Computed values

Task: estimate the r²SCAN with HSE06 band edges result for interstitial N in MgSnN2 (I-42d).
Answer: transition level below conduction band (+2/+1) 1.59 eV, transition level above valence band (+1/0) 1.83 eV and transition level below conduction band (+1/0) 0.35 eV